DFT results

r²SCAN run on Pd₂Pt₅B₂ (P-1) finished: CIELAB lightness L* = 82, a* value = 1, CIELAB b* = 8, CIE 1976 a,b chroma = 8